formula	space group	system	theory	longest distance from B to its first shell of neighbours [Å]	change in volume [%]
AlB2N3	No. 44	P = 4 GPa	r2SCAN	1.630	-1.262